Computed values

Hf2GeC in P63/mmc / r2SCAN meta-GGA / E_above_hull: 24 meV atom⁻¹ / cohesive energy of the solid: 6.94 eV/atom / density of states at the Fermi energy: 0.35 per eV per atom / unrenormalised electronic heat capacity coefficient: 3.32 mJ/(mol K²) / density: 11.59 g/cm3 / formation energy per atom including spin-orbit coupling: -0.888 eV/atom
SnPt2Sb in P-6m2, no. 187 / r2SCAN meta-GGA / E_above_hull: 0.0 meV atom⁻¹ / cohesive energy of the solid: 4.82 eV/atom / density of states at the Fermi energy: 0.36 per eV per atom / unrenormalised electronic heat capacity coefficient: 3.36 mJ/(mol K²) / density: 12.74 g/cm3 / formation energy per atom including spin-orbit coupling: -0.490 eV/atom